- tetragonal Mo₂Y₂O₇ (I4₁/a): a test of r2SCAN+U's magnetic order (no splitting calculated) (remark: not an altermagnet) mean altermagnetic splitting in HSE06 0.000 eV